Computed values

We ran MACE-MPA-0+D3(BJ) (machine-learned potential) on PbF4 (I4/mmm) and found that its cell volume V (10 atoms) is 161.1 Å³ and its volume per atom is 16.11 Å³.